Simulation summary

* ZnC<sub>4</sub>N<sub>2</sub>H<sub>4</sub>I<sub>2</sub> in P2<sub>1</sub>/m, no. 11, holes: HSE06 + spin-orbit coupling Seebeck coefficient at 300 K and a carrier concentration of 1e+18 cm⁻³ 690 μV K⁻¹, Seebeck coefficient at 300 K and a carrier concentration of 1e+19 cm⁻³ 492 μV K⁻¹, Seebeck coefficient at 300 K and a carrier concentration of 1e+20 cm⁻³ 294 μV K⁻¹, Seebeck coefficient at 300 K and a carrier concentration of 1e+21 cm⁻³ 105 μV K⁻¹